First-principles data

Crystal & Space group & Theory & Elastic stiffness constant C$_{45}$ [GPa] & Elastic stiffness constant C$_{46}$ [GPa] & Elastic stiffness constant C$_{56}$ [GPa] \\
\hline
C6H6NO8PrS & P-1 & r2SCAN+rVV10 & -5.3 & -0.8 & -0.3 \\